First-principles data

When electrons in Ba6 S2 Se3 Te1 (C2/m) is calculated with r²SCAN+SOC, the Seebeck coefficient α for a doping density of 1e+18/cm³ at 300 K is -497 μV/K, the Seebeck coefficient α for a doping density of 1e+19/cm³ at 300 K is -302 μV/K, the Seebeck coefficient α for a doping density of 1e+20/cm³ at 300 K is -127 μV/K and the Seebeck coefficient α for a doping density of 1e+21/cm³ at 300 K is -30 μV/K.
When electrons in ordered Hg0.5Zn0.5Se (Pmn2_1) is calculated with r²SCAN+SOC (remark: The undoped crystal's own electrons and holes change the coefficient by 10 μV/K or more up to 10¹⁸ per cm³ at 600 K and up to 10¹⁸ at 900 K, and the second set's often at heavier doping and lower temperature too. Those values hang on the gap, and on giving electrons and holes the same relaxation time. r2SCAN usually makes a gap too narrow. HSE06 gives these bands a gap of 0.81 eV), the Seebeck coefficient α for a doping density of 1e+18/cm³ at 300 K is -146 μV/K and the Seebeck coefficient α for a doping density of 1e+19/cm³ at 300 K is -48 μV/K.
When holes in Heusler YPd2Sb is calculated with HSE06+SOC, the Seebeck coefficient α for a doping density of 1e+18/cm³ at 300 K is -7 μV/K, the Seebeck coefficient α for a doping density of 1e+19/cm³ at 300 K is -7 μV/K, the Seebeck coefficient α for a doping density of 1e+20/cm³ at 300 K is -8 μV/K and the Seebeck coefficient α for a doping density of 1e+21/cm³ at 300 K is -6 μV/K.
We ran HSE06+SOC on holes in Co1 Cu1 Pt1 S4 (Imma) and found that its Seebeck coefficient α for a doping density of 1e+18/cm³ at 300 K is 558 μV/K, its Seebeck coefficient α for a doping density of 1e+19/cm³ at 300 K is 363 μV/K, its Seebeck coefficient α for a doping density of 1e+20/cm³ at 300 K is 190 μV/K and its Seebeck coefficient α for a doping density of 1e+21/cm³ at 300 K is 91 μV/K.
When holes in SrZn2O3 (Immm) is calculated with r²SCAN+SOC, the Seebeck coefficient α for a doping density of 1e+18/cm³ at 300 K is 652 μV/K, the Seebeck coefficient α for a doping density of 1e+19/cm³ at 300 K is 454 μV/K, the Seebeck coefficient α for a doping density of 1e+20/cm³ at 300 K is 259 μV/K and the Seebeck coefficient α for a doping density of 1e+21/cm³ at 300 K is 85 μV/K.
We ran r²SCAN+SOC on electrons in CaSeO4 (I41/a) and found that its Seebeck coefficient α for a doping density of 1e+18/cm³ at 300 K is -418 μV/K, its Seebeck coefficient α for a doping density of 1e+19/cm³ at 300 K is -226 μV/K and its Seebeck coefficient α for a doping density of 1e+20/cm³ at 300 K is -77 μV/K.
We ran r²SCAN+SOC on electrons in B1 Ca3 O3 P1 (P6_3/mmc) and found that its Seebeck coefficient α for a doping density of 1e+18/cm³ at 300 K is -612 μV/K, its Seebeck coefficient α for a doping density of 1e+19/cm³ at 300 K is -415 μV/K, its Seebeck coefficient α for a doping density of 1e+20/cm³ at 300 K is -225 μV/K and its Seebeck coefficient α for a doping density of 1e+21/cm³ at 300 K is -83 μV/K.
We ran r²SCAN+SOC on holes in Ag1 Mg1 Te3 Y1 (P2_1/m) (remark: The undoped crystal's own electrons and holes change the coefficient by 10 μV/K or more up to 10¹⁸ per cm³ at 600 K and up to 10¹⁹ at 900 K, and the second set's often at heavier doping and lower temperature too. Those values, of which some even have their sign reversed, hang on the gap, and on giving electrons and holes the same relaxation time. r2SCAN usually makes a gap too narrow. HSE06 gives these bands a gap of 0.89 eV) and found that its Seebeck coefficient α for a doping density of 1e+18/cm³ at 300 K is 408 μV/K, its Seebeck coefficient α for a doping density of 1e+19/cm³ at 300 K is 220 μV/K, its Seebeck coefficient α for a doping density of 1e+20/cm³ at 300 K is 91 μV/K and its Seebeck coefficient α for a doping density of 1e+21/cm³ at 300 K is 39 μV/K.
We ran HSE06+SOC on electrons in HgTeO3 (mercury(II) tellurite) (P-1) and found that its Seebeck coefficient α for a doping density of 1e+18/cm³ at 300 K is -560 μV/K, its Seebeck coefficient α for a doping density of 1e+19/cm³ at 300 K is -363 μV/K, its Seebeck coefficient α for a doping density of 1e+20/cm³ at 300 K is -182 μV/K and its Seebeck coefficient α for a doping density of 1e+21/cm³ at 300 K is -54 μV/K.
When holes in K2SbF5 (potassium pentafluoroantimonate(III)) (Cmcm) is calculated with HSE06+SOC (remark: The holes are so heavy that they may hop rather than move in bands, which the calculation assumes), the Seebeck coefficient α for a doping density of 1e+18/cm³ at 300 K is 750 μV/K, the Seebeck coefficient α for a doping density of 1e+19/cm³ at 300 K is 551 μV/K, the Seebeck coefficient α for a doping density of 1e+20/cm³ at 300 K is 353 μV/K and the Seebeck coefficient α for a doping density of 1e+21/cm³ at 300 K is 154 μV/K.
We ran HSE06+SOC on electrons in Ag2 Ba1 S4 Ti1 (I222) and found that its Seebeck coefficient α for a doping density of 1e+18/cm³ at 300 K is -539 μV/K, its Seebeck coefficient α for a doping density of 1e+19/cm³ at 300 K is -343 μV/K, its Seebeck coefficient α for a doping density of 1e+20/cm³ at 300 K is -165 μV/K and its Seebeck coefficient α for a doping density of 1e+21/cm³ at 300 K is -61 μV/K.
When holes in Cu1 S4 Sc1 Zr1 (Imma) is calculated with HSE06+SOC, the Seebeck coefficient α for a doping density of 1e+18/cm³ at 300 K is 520 μV/K, the Seebeck coefficient α for a doping density of 1e+19/cm³ at 300 K is 328 μV/K, the Seebeck coefficient α for a doping density of 1e+20/cm³ at 300 K is 160 μV/K and the Seebeck coefficient α for a doping density of 1e+21/cm³ at 300 K is 45 μV/K.
When electrons in high-temperature monoclinic bismuth phosphate is calculated with r²SCAN+SOC, the Seebeck coefficient α for a doping density of 1e+18/cm³ at 300 K is -684 μV/K, the Seebeck coefficient α for a doping density of 1e+19/cm³ at 300 K is -486 μV/K, the Seebeck coefficient α for a doping density of 1e+20/cm³ at 300 K is -294 μV/K and the Seebeck coefficient α for a doping density of 1e+21/cm³ at 300 K is -125 μV/K.
When holes in As1 Ba1 Cu1 (P-6m2) is calculated with r²SCAN+SOC (remark: The undoped crystal's own electrons and holes change the coefficient by 10 μV/K or more up to 10¹⁸ per cm³ at 300 K, up to 10¹⁹ at 600 K and up to 10²⁰ at 900 K, and the second set's often at heavier doping and lower temperature too. Those values hang on the gap, and on giving electrons and holes the same relaxation time. r2SCAN usually makes a gap too narrow. HSE06 gives these bands a gap of 0.55 eV), the Seebeck coefficient α for a doping density of 1e+18/cm³ at 300 K is 201 μV/K, the Seebeck coefficient α for a doping density of 1e+19/cm³ at 300 K is 194 μV/K and the Seebeck coefficient α for a doping density of 1e+20/cm³ at 300 K is 78 μV/K.
When electrons in NaCdVO4 (Cmcm) is calculated with HSE06+SOC, the Seebeck coefficient α for a doping density of 1e+18/cm³ at 300 K is -653 μV/K, the Seebeck coefficient α for a doping density of 1e+19/cm³ at 300 K is -456 μV/K, the Seebeck coefficient α for a doping density of 1e+20/cm³ at 300 K is -265 μV/K and the Seebeck coefficient α for a doping density of 1e+21/cm³ at 300 K is -125 μV/K.
When holes in Bi1 In1 O6 W1 (P-31c) is calculated with HSE06+SOC, the Seebeck coefficient α for a doping density of 1e+18/cm³ at 300 K is 406 μV/K, the Seebeck coefficient α for a doping density of 1e+19/cm³ at 300 K is 215 μV/K, the Seebeck coefficient α for a doping density of 1e+20/cm³ at 300 K is 67 μV/K and the Seebeck coefficient α for a doping density of 1e+21/cm³ at 300 K is 35 μV/K.
When electrons in Ba2 Bi1 In1 O6 (Fm-3m) is calculated with r²SCAN+SOC (remark: The undoped crystal's own electrons and holes change the coefficient by 10 μV/K or more up to 10¹⁸ per cm³ at 300 K, up to 10¹⁹ at 600 K and up to 10¹⁹ at 900 K, and the second set's often at heavier doping and lower temperature too. Those values hang on the gap, and on giving electrons and holes the same relaxation time. r2SCAN usually makes a gap too narrow. HSE06 gives these bands a gap of 0.89 eV), the Seebeck coefficient α for a doping density of 1e+18/cm³ at 300 K is -132 μV/K, the Seebeck coefficient α for a doping density of 1e+19/cm³ at 300 K is -75 μV/K and the Seebeck coefficient α for a doping density of 1e+20/cm³ at 300 K is -23 μV/K.
When electrons in As1 Ba4 Bi1 O1 (I4mm) is calculated with HSE06+SOC, the Seebeck coefficient α for a doping density of 1e+18/cm³ at 300 K is -337 μV/K, the Seebeck coefficient α for a doping density of 1e+19/cm³ at 300 K is -156 μV/K and the Seebeck coefficient α for a doping density of 1e+20/cm³ at 300 K is -50 μV/K.
When electrons in B1 neodymium antimonide is calculated with HSE06, the Seebeck coefficient α for a doping density of 1e+18/cm³ at 300 K is -3 μV/K, the Seebeck coefficient α for a doping density of 1e+19/cm³ at 300 K is -3 μV/K, the Seebeck coefficient α for a doping density of 1e+20/cm³ at 300 K is -4 μV/K and the Seebeck coefficient α for a doping density of 1e+21/cm³ at 300 K is -9 μV/K.
When electrons in ordered inverse spinel magnesium gallate (P4_122) is calculated with HSE06+SOC, the Seebeck coefficient α for a doping density of 1e+18/cm³ at 300 K is -341 μV/K, the Seebeck coefficient α for a doping density of 1e+19/cm³ at 300 K is -158 μV/K and the Seebeck coefficient α for a doping density of 1e+20/cm³ at 300 K is -44 μV/K.
We ran r²SCAN+SOC on electrons in NaSH (sodium hydrosulfide) (P2_1/m) and found that its Seebeck coefficient α for a doping density of 1e+18/cm³ at 300 K is -372 μV/K, its Seebeck coefficient α for a doping density of 1e+19/cm³ at 300 K is -186 μV/K, its Seebeck coefficient α for a doping density of 1e+20/cm³ at 300 K is -79 μV/K and its Seebeck coefficient α for a doping density of 1e+21/cm³ at 300 K is -27 μV/K.
We ran HSE06 on electrons in Dy(OH)2Cl (P21/m) and found that its Seebeck coefficient α for a doping density of 1e+18/cm³ at 300 K is -484 μV/K, its Seebeck coefficient α for a doping density of 1e+19/cm³ at 300 K is -288 μV/K, its Seebeck coefficient α for a doping density of 1e+20/cm³ at 300 K is -118 μV/K and its Seebeck coefficient α for a doping density of 1e+21/cm³ at 300 K is -38 μV/K.
We ran r²SCAN+SOC on electrons in InF2 (C2/c) and found that its Seebeck coefficient α for a doping density of 1e+18/cm³ at 300 K is -413 μV/K, its Seebeck coefficient α for a doping density of 1e+19/cm³ at 300 K is -222 μV/K and its Seebeck coefficient α for a doping density of 1e+20/cm³ at 300 K is -73 μV/K.
We ran r²SCAN+SOC on electrons in La1 O6 Y3 (C2) and found that its Seebeck coefficient α for a doping density of 1e+18/cm³ at 300 K is -432 μV/K, its Seebeck coefficient α for a doping density of 1e+19/cm³ at 300 K is -239 μV/K, its Seebeck coefficient α for a doping density of 1e+20/cm³ at 300 K is -84 μV/K and its Seebeck coefficient α for a doping density of 1e+21/cm³ at 300 K is -9 μV/K.
When electrons in Ca4 Se5 Sn1 (C2/m) is calculated with r²SCAN+SOC, the Seebeck coefficient α for a doping density of 1e+18/cm³ at 300 K is -497 μV/K, the Seebeck coefficient α for a doping density of 1e+19/cm³ at 300 K is -304 μV/K, the Seebeck coefficient α for a doping density of 1e+20/cm³ at 300 K is -133 μV/K and the Seebeck coefficient α for a doping density of 1e+21/cm³ at 300 K is -33 μV/K.
We ran r²SCAN+SOC on holes in stage-1 rubidium graphite (remark: The undoped crystal's own electrons and holes change the coefficient by 10 μV/K or more up to 10²¹ per cm³ at 300 K, up to 10²¹ at 600 K and up to 10²¹ at 900 K, and the second set's often at heavier doping and lower temperature too. Those values, of which some even have their sign reversed, hang on the overlap, and on giving electrons and holes the same relaxation time. r2SCAN can close a real gap. HSE06 gives these bands no gap) and found that its Seebeck coefficient α for a doping density of 1e+21/cm³ at 300 K is -7 μV/K.
When electrons in ordered Hg0.5Zn0.5Te (Pmn2_1) is calculated with r²SCAN+SOC (remark: The undoped crystal's own electrons and holes change the coefficient by 10 μV/K or more up to 10¹⁸ per cm³ at 900 K, and the second set's often at heavier doping and lower temperature too. Those values hang on the gap, and on giving electrons and holes the same relaxation time. r2SCAN usually makes a gap too narrow. HSE06 gives these bands a gap of 0.69 eV), the Seebeck coefficient α for a doping density of 1e+19/cm³ at 300 K is -42 μV/K.